Computed values

According to DFT-r2SCAN, Ba2AlRuO6 (R-3m, rhombohedral) has an elastic constant (C11) of 243 GPa, an elastic constant (C12) of 87.6 GPa, an elastic constant (C13) of 69.3 GPa, an elastic constant (C33) of 296 GPa, an elastic constant (C44) of 50.4 GPa and an elastic constant (C14) of 5.5 GPa. At the DFT-r2SCAN level, NaPb2GaO6 (R3, rhombohedral) shows an energy above hull of 21 meV/atom, a cohesive energy of 4.04 eV/atom, a density of 7.96 g/cm³ and a formation energy with spin-orbit coupling of -1.333 eV/atom. At the r2SCANh level, Br (Cmce) (at 2 GPa) shows a calculated smallest direct gap of 2.640 eV. At the r2SCAN+rVV10 level, K2BaTe (I4/mmm, tetragonal) shows a shear modulus of 6 GPa and a Young's modulus of 14 GPa. According to r2SCAN with spin–orbit coupling, TiPdPb (F-43m, cubic) has a valence split off energy of 0.12 eV, a valence spin splitting of 0.00 meV, a conduction spin splitting of 48 meV and a conduction spin splitting coefficient α of 0.44 eV Å. At the r2SCAN+rVV10 level, Cs3In2Br9 (P6_3/mmc, hexagonal) shows a rms displacement along one axis at 298 K (Cs) of 0.180 Å, a rms displacement along one axis at 298 K (In) of 0.142 Å and a rms displacement along one axis at 298 K (Br) of 0.165 Å. At the DFT-r2SCAN level, Sc2HfIr3 (P4/mmm, tetragonal) shows a states at the Fermi level of 0.31 per eV per atom. According to DFT-HSE06, Ac2SeCl2 (R-3m, rhombohedral) has a calculated band gap with spin-orbit coupling of 0.00 eV. According to DD-RSH-CAM, Ce substituting for Ta in B-tantalum pentoxide has a zero phonon line (electron capture at charge 0) of 3.98 eV, a relaxation energy (electron capture at charge 0) of 1.72 eV, a mean phonon energy (electron capture at charge 0) of 52 meV, a lower bound on the Huang Rhys factor (electron capture at charge 0) of 33.0, a classical barrier to nonradiative capture (electron capture at charge 0) of 0.74 eV and an emission peak if radiative (electron capture at charge 0) of 2.26 eV. According to DFT-r2SCAN, Ba5AgZn2 (I4/mcm, tetragonal) has a field gradient Vzz (Ag) of -7.85 ×10²¹ V/m², a field gradient's asymmetry (Ag) of 0.00, a field gradient Vzz (Zn) of -3.43 ×10²¹ V/m², a field gradient's asymmetry (Zn) of 0.42, a quadrupole coupling size (Zn) of 10.1 MHz and a highest NQR line (Zn) of 2.94 MHz. At the r2SCAN+rVV10 level, a Mo(110)/SrSnO3(010) stack, lattice match 3 shows a shortest distance across of 1.98 Å and an interface dipole of 0.904 eV. According to DFT-r2SCAN, PdCuSn (I4mm, tetragonal) has a nearest neighbours (Cu–Sn) of 2.72 Å and a nearest neighbours (Pd–Sn) of 2.73 Å.